Calculated properties

PET-MAD-S 1.6 (machine-learned potential) run on Ni3Al4 (R-3m) finished: cell volume (hexagonal axes, 21 atoms) = 272.5 Å³
r2SCAN+rVV10 run on La2Ir2Te (P63/mmc) finished: cell volume (10 atoms) = 273.4 Å³
HSE06 run on MgCdHgZnTe4 (Pm) finished: cell volume (8 atoms) = 266.2 Å³
PBE run on TiMoCo4 (F-43m) finished: cell volume (24 atoms) = 289.7 Å³
r2SCAN run on LaPdAg2 (Cmcm) finished: cell volume = 345.3 Å³, number of formula units Z = 4
PBE run on Ga2Al3As4Sb (R3m) finished: cell volume (hexagonal axes) = 749.8 Å³, number of formula units Z = 3
PET-OMat-S (machine-learned potential) run on CdHg3ZnTe5 (R3m) finished: cell volume (hexagonal axes) = 1060 Å³, number of atoms in the cell = 30
SevenNet-l3i5 (machine-learned potential) run on HfPdNiAl (F-43m) finished: cell volume (Z = 4) = 246.3 Å³
r2SCAN run on Mg3Ga8Al3 (Immm) finished: cell volume (Z = 2) = 506.2 Å³
r2SCAN run on AgAlSeTe (I212121) finished: cell volume = 440.8 Å³, number of atoms in the cell = 16, volume per atom = 27.55 Å³
PET-MAD-S 1.6 (machine-learned potential) run on Ti2Ta2C3 (P-1) finished: cell volume (Z = 1) = 84.80 Å³
PBEsol run on Ba2SrZr2Nb2O12 (R-3m) finished: cell volume (hexagonal axes) = 811.7 Å³, number of formula units Z = 3